With r2SCAN+rVV10, we obtain for POCl2F (space group P21/c) an electron effective mass along [010] of 0.91 m_0, an effective electron mass at 9° to the [101] direction of 1.0 m_0 and an effective electron mass at 7° to the [10$\bar{1}$] direction of 1.1 m_0.
With mBEEF, we obtain for PbW$_3$ (space group Pm$\bar{3}$n, #223) an atomic volume of 16.8 Å³/atom.
Calculations on mobile electrons in HgNd$_2$O$_4$ (space group C2/m, #12) with hybrid DFT (HSE06) yield a maximum power factor per unit relaxation time (PF/τ) at 300 K of 5.1 ×10¹⁰ W/(m K² s), a maximum power factor per unit relaxation time (PF/τ) at 600 K of 11 ×10¹⁰ W/(m K² s) and a maximum power factor per unit relaxation time (PF/τ) at 900 K of 15 ×10¹⁰ W/(m K² s).
Calculations on Au$_9$Sr$_2$Ba (space group R$\bar{3}$m, #166) with DFT (r2SCAN) yield a Re ε$_r$ at 633 nm wavelength of -11 and an imaginary dielectric function ε$_2$(633 nm) of 9.5.
Calculations on Y3ReC3 (space group Cmcm) with r2SCAN+rVV10 yield a bulk modulus of 132 GPa.
With r2SCAN + SOC, we obtain for electrons in Sr2WN3 (space group P-1) (remark: The undoped crystal's own electrons and holes change the coefficient by 10 μV/K or more up to 10¹⁸ per cm³ at 900 K, and the second set's often at heavier doping and lower temperature too. Those values hang on the gap, and on giving electrons and holes the same relaxation time. r2SCAN usually makes a gap too narrow. HSE06 gives these bands a gap of 1.71 eV) a Seebeck coefficient S at T = 900 K and doping concentration 1e+18 cm⁻³ of -634 uV/K, a Seebeck coefficient S at T = 900 K and doping concentration 1e+19 cm⁻³ of -467 uV/K, a Seebeck coefficient S at T = 900 K and doping concentration 1e+20 cm⁻³ of -272 uV/K and a Seebeck coefficient S at T = 900 K and doping concentration 1e+21 cm⁻³ of -103 uV/K.
With DFT (r2SCAN), we obtain for BaNaP$_3$O$_6$N$_3$H$_3$ (space group C2/m, #12) a total (electronic + ionic) dielectric constant of 7.2.
With MACE-MPA-0 (machine-learned potential), we obtain for ordered V$_3$W$_{0.5}$Mo$_{0.5}$ (space group Amm2, #38) (remark: without LO-TO splitting) a maximum zone-center phonon frequency (no LO-TO splitting) of 284 cm⁻¹.
With DFT (r2SCAN), we obtain for Co$_6$Y$_{12}$Si (space group Im$\bar{3}$, #204) a principal EFG component V$_{zz}$ at the Si site of 0.00 ×10²¹ V/m².
Calculations on PuCs$_4$F$_7$ (space group C2/m, #12) with hybrid DFT (HSE06) yield a computed band gap of 3.27 eV.
With rMGGAC, we obtain for ordered PtS$_{0.75}$Se$_{1.25}$ (space group P3m1, #156) ((0001) plane strained biaxially by +2%) a N(E) within ~0.4 eV of E$_F$ of 0.156 states/eV per atom.
Calculations on Ga$_4$AgNi$_3$La$_2$ (space group P$\bar{4}$m2, #115) with DFT (r2SCAN) yield a 400–700 nm absorption cross section per volume of a sphere in water in the small-particle limit of 22 μm²/μm³ and a 700–1350 nm absorption cross section per volume of a sphere in water in the small-particle limit of 5.8 μm²/μm³.
Calculations on Pt$_3$CuO$_8$ (space group R$\bar{3}$m, #166) with r2SCAN+rVV10 yield a computed band gap with SOC of 0.07 eV.
With r2SCAN+rVV10, we obtain for Fm-3m TaC(100) on R-3m PtCoO2(0001), fit 2 a work of separation of 4.82 J m-2, a minimum distance across the interface d$_{min}$ of 2.11 Å and a contact potential difference of -1.57 eV.
Calculations on O on Sb's site in RbSb2 (space group C2/m) (site 4i at 0.43 0 0.18, in the growth that favours it most) with r2SCAN+rVV10 with HSE06 band edges yield a formation energy (E$_F$ = E$_g$/2) of 1.32 eV.
Calculations on a Pm dopant on a Ca site in Ca$_3$B$_2$N$_4$ (space group Pnnm, #58) (2a (0, 0, 0)) with r2SCAN with HSE06 band edges (remark: further charges may be stable) yield a zero-phonon energy for hole capture at a centre of charge 0 of 3.03 eV, a lattice reorganization energy λ (h⁺ capture, initial q = 0) of 0.65 eV, an average vibrational quantum for hole capture by a center of charge 0 of 71 meV, a lower bound on the electron–phonon coupling strength (Huang–Rhys S) for hole capture at defect charge 0 of 9.2, a classical activation energy for non-radiative capture of a hole by the defect with charge 0 of 2.17 eV and a vertical emission energy for radiative hole capture by the 0 state of 2.38 eV.